Computed values

PBEsol run on Mn2FeZn (P4/mmm) finished: unit cell volume = 46.33 Å³, number of formula units Z = 1
PET-MAD-S 1.6 (machine-learned potential) run on As1 In3 N2 (P3m1) finished: unit cell volume = 115.3 Å³, number of formula units Z = 1
HSE06 run on Li1 O4 Si1 Tm1 (Pnma) finished: unit cell volume (28 atoms) = 326.2 Å³, volume per atom = 11.65 Å³
LDA run on Ag1 In1 Zr2 (Cmmm) finished: unit cell volume = 157.3 Å³, number of atoms in the cell = 8, volume per atom = 19.66 Å³
PBEsol run on Cd1 Hg5 S2 Se4 (P1) finished: unit cell volume (Z = 1) = 330.0 Å³
r2SCAN run on Ag2 Sr1 Tl1 (Fm3̄m) finished: unit cell volume = 394.2 Å³, number of atoms in the cell = 16
BEEF-vdW run on Rh1 Y3 Zn2 (P4/mmm) finished: unit cell volume (6 atoms) = 132.9 Å³
r2SCAN+rVV10 run on Ga3 Ge1 Te7 Y1 (P3m1) finished: unit cell volume (Z = 1) = 342.3 Å³
r2SCAN+rVV10 run on Cl4 Cs1 Tl1 (I4₁/a) finished: unit cell volume (Z = 4) = 841.9 Å³, volume per atom = 35.08 Å³
r2SCAN+rVV10 run on K₂Mg(CO₃)₂ (potassium magnesium carbonate) (R3̄m) finished: unit cell volume (hexagonal axes, Z = 3) = 387.1 Å³
r2SCAN run on Ga1 Ni1 Sc2 (Fm3̄m) finished: unit cell volume (16 atoms) = 275.7 Å³
SCAN run on Al₂O₃ (alumina) (R3m) finished: unit cell volume (hexagonal axes) = 134.6 Å³, number of atoms in the cell = 15
PBEsol run on Hf1 P6 Y5 (C2/m) finished: unit cell volume = 504.9 Å³, number of formula units Z = 2
r2SCAN run on Mn5Al6 (Immm) finished: unit cell volume (Z = 2) = 312.0 Å³, volume per atom = 14.18 Å³
r2SCAN run on F4 Hg1 Rb2 (I4/mmm) finished: unit cell volume (Z = 2) = 288.7 Å³, volume per atom = 20.62 Å³
MACE-MPA-0 (machine-learned potential) run on cubic manganese hexafluorozirconate (Fm3̄m) finished: unit cell volume = 585.0 Å³, number of formula units Z = 4
r2SCAN+rVV10 run on Br5 Cl2 Ge2 Rb3 (I4/mmm) finished: unit cell volume (24 atoms) = 801.1 Å³
LDA run on K2Li8TaNbO10 (P1) finished: unit cell volume = 225.0 Å³, number of formula units Z = 1
r2SCAN+U run on A-site-ordered perovskite NdCu₃Fe₄O₁₂ finished: unit cell volume (Z = 2) = 405.6 Å³
PBE run on HfNb2Zr2N5 (Cm) finished: unit cell volume = 230.3 Å³, number of atoms in the cell = 20
r2SCAN run on Ga1 Hf1 Sb1 (P4/nmm) finished: unit cell volume (Z = 2) = 127.2 Å³
r2SCAN run on Mg3 Se5 Te1 Zn3 (P3m1) finished: unit cell volume = 305.3 Å³, number of atoms in the cell = 12
HSE06 run on Al1 Cu1 Se4 Sn1 (I4̄) finished: unit cell volume = 354.6 Å³, number of formula units Z = 2
vdW-DF2 run on La1 Si1 Zn1 (I4̄m2) finished: unit cell volume = 290.6 Å³, number of formula units Z = 4